Crystal	Symmetry	Functional	Result
ordered Mg<sub>0.2</sub>Cd<sub>0.8</sub>O	Cm	SevenNet-l3i5 (machine-learned potential)	unit cell volume 320.7 Å³; number of atoms in the cell 20
CuAl2-type RhZr<sub>2</sub>	-	r²SCAN	unit-cell volume (12 atoms) 238.6 Å³
VLuB4	P6/mmm, hexagonal	r²SCAN	cell volume 55.38 Å³; number of formula units Z 1
Ga<sub>5</sub>PAs<sub>4</sub>	I-4m2	GFN1-xTB (tight binding)	unit cell volume 473.9 Å³; number of formula units Z 2
Sn<sub>2</sub>ZrS<sub>6</sub>	P-31m	r2SCAN+rVV10	volume of the unit cell (9 atoms) 210.5 Å³
Li<sub>6</sub>O<sub>4</sub>	P2/m	r²SCAN	conventional cell volume (Z = 4) 332.4 Å³
Ti3Fe2Rh3Sn3	P3m1	GGA-PBEsol	unit cell volume (Z = 1) 171.9 Å³; volume per atom 15.63 Å³
IrTaBaO<sub>6</sub>	P312	DFT-LDA	cell volume (9 atoms) 132.9 Å³; volume per atom 14.77 Å³
ordered Ge<sub>0.25</sub>Si<sub>0.75</sub>O<sub>2</sub>	P3	rigid-ion Morse (force field)	volume of the unit cell 211.3 Å³; number of atoms in the cell 12
Ga<sub>4</sub>AgPd<sub>3</sub>Sr<sub>2</sub>	P-4m2	r²SCAN	cell volume V (Z = 1) 203.8 Å³
Zr<sub>7</sub>Sc<sub>20</sub>N<sub>26</sub>	R3m	r²SCAN	cell volume V (hexagonal axes, 159 atoms) 1873 Å³; volume per atom 11.78 Å³
SiGeN<sub>2</sub>O	Cc	GGA-PBE	volume of the conventional unit cell 263.2 Å³; number of formula units Z 4
BiLiSe<sub>2</sub>	R-3m	r2SCAN+rVV10	volume of the conventional unit cell (hexagonal axes, Z = 3) 286.2 Å³
GaAg<sub>2</sub>PtSc<sub>4</sub>	R-3m	PET-OMat-S (machine-learned potential)	unit cell volume (hexagonal axes) 463.6 Å³; number of formula units Z 3
Zn<sub>3</sub>Ag<sub>4</sub>Zr<sub>2</sub>	Fmmm	r²SCAN	unit cell volume (Z = 4) 608.9 Å³
RuWNbTa	P4mm	r²SCAN	volume of the conventional unit cell (Z = 1) 65.19 Å³; volume per atom 16.30 Å³
Pd<sub>3</sub>SrB	Imma	vdW-DF2	unit cell volume (20 atoms) 403.4 Å³
Ge<sub>2</sub>TeI<sub>2</sub>	R-3m	r2SCAN+rVV10	unit cell volume (hexagonal axes) 475.9 Å³; number of formula units Z 3; volume per atom 31.73 Å³
HgAcO<sub>6</sub>I	P312	PET-MAD-S 1.6+D3(BJ) (machine-learned potential)	volume of the conventional unit cell 138.0 Å³; number of formula units Z 1; volume per atom 15.33 Å³
PbS<sub>2</sub> (lead disulfide)	Pa-3	BEEF-vdW	unit-cell volume (Z = 4) 346.7 Å³; volume per atom 28.89 Å³
RuNiBaGe<sub>2</sub>	F222	r²SCAN	volume of the conventional unit cell 416.2 Å³; number of atoms in the cell 20
ThUSb2	P4/mmm	r²SCAN	conventional cell volume 129.3 Å³; number of formula units Z 1
Al<sub>3</sub>Ru<sub>4</sub>Hf	Pmmm	r²SCAN	cell volume V (8 atoms) 113.7 Å³
SnCu<sub>2</sub>Te<sub>3</sub>	Imm2	SevenNet-l3i5 (machine-learned potential)	conventional cell volume (12 atoms) 352.5 Å³
Sn<sub>2</sub>TiZr<sub>2</sub>Se<sub>10</sub>	C2/m	rVV10	unit cell volume (Z = 2) 778.2 Å³
Pt<sub>2</sub>BaB<sub>2</sub>C	I4/mmm	PET-OMat-S (machine-learned potential)	unit cell volume 172.8 Å³; number of formula units Z 2
Pb<sub>2</sub>Sn<sub>2</sub>GeSTe<sub>4</sub>	Imm2	DFT-LDA	unit cell volume 583.3 Å³; number of formula units Z 2
BiBaPO<sub>6</sub>	P312	r2SCAN+D3(BJ)-ATM	unit cell volume 130.6 Å³; number of formula units Z 1; volume per atom 14.51 Å³
LuNbO3	R-3	r²SCAN	unit cell volume (hexagonal axes) 1224 Å³; number of formula units Z 18
NiIrO<sub>4</sub>	I4<sub>1</sub>md	SevenNet-l3i5 (machine-learned potential)	volume of the unit cell (Z = 4) 259.8 Å³; volume per atom 10.82 Å³
Zn<sub>4</sub>Re	I4/m	GGA-PBEsol	unit cell volume (Z = 2) 138.2 Å³
SnO (stannous oxide)	Pmn2<sub>1</sub>	PBE+D3(BJ)	unit cell volume 74.89 Å³; number of formula units Z 2; volume per atom 18.72 Å³